ordered ZnSe0.5S0.5 [P-4m2] by PET-OMAD-S (machine-learned potential) -> directionally averaged linear coefficient of thermal expansion (CTE) at 300 K 7.013 10⁻⁶/K, Grüneisen γ(300 K) 0.787, Cp(300 K) 46.50 J/(mol K), third-law entropy at 298.15 K 65.90 J/(mol K)